Computed values

PbCoGdSi2 [Fmm2, no. 42]
functional: HISS
remark: another spin order may be lower
magnetic moment: 6.98 μB/formula unit

Rh48CsTe8 [P4mm, no. 99]
functional: r2SCAN+rVV10
magnetic moment: 0.00 μB/formula unit

GdAsSO2 [Cm, no. 8]
functional: SCAN0
remark: another spin order may be lower
magnetic moment: 7.0 μB/formula unit

pyrochlore In2Mn2O7
functional: r2SCAN+U
magnetic moment: 6.00 μB/formula unit

Cr2Hf5N3 [R-3m, no. 166]
functional: DFT-PBEsol
remark: another spin order may be lower
magnetic moment: 3.79 μB/formula unit

L12 Al3Tm
functional: PBEsol+SOC
remark: other calculations of this phase find no net moment
magnetic moment: 1.10 μB/formula unit

NiAs-type CrTe
functional: RPBE
magnetic moment: 3.91 μB/formula unit

In2Ni2Ga2O9 [Pbam]
functional: PBE+U
remark: another spin order may be lower
magnetic moment: 2.00 μB/formula unit